Task: estimate the r2SCAN result for Ba2Sr2Ga3 (space group C2/m).
Answer: E$_{hull}$ 96 meV atom⁻¹, E$_{coh}$ per atom 2.65 eV per atom, density of states at the Fermi level 0.69 per eV per atom, band value of the electronic specific heat coefficient 11.34 mJ/(mol K²) and density ρ 4.27 g/cm3

Q: What does r2SCAN give for hexagonal AgAu$_4$Y (space group P6/mmm, hexagonal)?
A: The E$_{hull}$ is 74 meV atom⁻¹, the E$_{coh}$ per atom is 3.91 eV per atom, the density of states at the Fermi level is 0.37 per eV per atom, the band value of the electronic specific heat coefficient is 5.28 mJ/(mol K²), the density ρ is 13.83 g/cm3 and the formation energy E$_f$ calculated with spin–orbit coupling (SOC) is -0.463 eV per atom.

Task: estimate the r2SCAN+U result for monoclinic F$_8$FrNp$_2$ (space group C2/m, monoclinic).
Answer: E$_{hull}$ 16 meV atom⁻¹, density of states at the Fermi level 0.75 per eV per atom, band value of the electronic specific heat coefficient 19.4 mJ/(mol K²), density ρ 7.55 g/cm3 and electronic density of states N(E$_F$) with SO coupling 0.80 per eV per atom

Q: What does r2SCAN give for trigonal PSe$_2$Y$_3$ (space group P$\bar{3}$m1, trigonal)?
A: The E$_{hull}$ is 19 meV atom⁻¹, the E$_{coh}$ per atom is 5.50 eV per atom, the density of states at the Fermi level is 0.39 per eV per atom, the band value of the electronic specific heat coefficient is 5.52 mJ/(mol K²) and the density ρ is 5.34 g/cm3.

Task: estimate the r2SCAN+rVV10 result for monoclinic K$_3$Np$_2$S$_6$Zr (space group C2/m, monoclinic).
Answer: E$_{hull}$ 23 meV atom⁻¹, E$_{coh}$ per atom 4.95 eV per atom, density of states at the Fermi level 0.30 per eV per atom, band value of the electronic specific heat coefficient 8.4 mJ/(mol K²), density ρ 4.77 g/cm3 and formation energy E$_f$ calculated with spin–orbit coupling (SOC) -1.835 eV per atom

When Zn (P63/mmc) is measured, the cohesive energy is 130.5 kJ/mol, or 1.353 eV per atom (hcp, atomization enthalpy at 298 K), the Sommerfeld coefficient is 0.64 mJ/(mol K²) (low-temperature specific heat) and the density is 7.13 g/cm³ (distorted hcp).
Q: What does r2SCAN give for hcp zinc metal (Zn)?
A: The E$_{hull}$ is 0.0 meV atom⁻¹, the E$_{coh}$ per atom is 1.47 eV per atom, the density of states at the Fermi level is 0.18 per eV per atom, the band value of the electronic specific heat coefficient is 0.43 mJ/(mol K²) and the density ρ is 7.57 g/cm3.

Q: What does r2SCAN give for tetragonal Rh$_2$Zn$_3$ (space group P4/m, tetragonal)?
A: The E$_{hull}$ is 8 meV atom⁻¹, the E$_{coh}$ per atom is 3.50 eV per atom, the density of states at the Fermi level is 0.22 per eV per atom, the band value of the electronic specific heat coefficient is 2.55 mJ/(mol K²) and the density ρ is 9.92 g/cm3.

Q: What does r2SCAN give for tetragonal Cu$_3$GaPt$_{12}$ (space group P4/mmm, tetragonal)?
A: The E$_{hull}$ is 19 meV atom⁻¹, the E$_{coh}$ per atom is 5.37 eV per atom, the density of states at the Fermi level is 0.80 per eV per atom, the band value of the electronic specific heat coefficient is 30.2 mJ/(mol K²), the density ρ is 18.55 g/cm3 and the formation energy E$_f$ calculated with spin–orbit coupling (SOC) is -0.189 eV per atom.